Calculated properties

ZnAl [R-3m], (0001) surface
functional: DFT (r2SCAN)
chlorine adsorption energy E<sub>ads</sub> using this trial's XC functional: -1.14 eV
energy of adsorption of OH using the density functional chosen for this attempt: -0.92 eV
ΔE_Cl* − ΔE_OH* using the same functional as the try: -0.22 eV

InNdS<sub>2</sub> [Fd-3m]
functional: r2SCAN+rVV10
remark: 4f moments left out
net magnetic moment μ: 0.00 Bohr magnetons per atom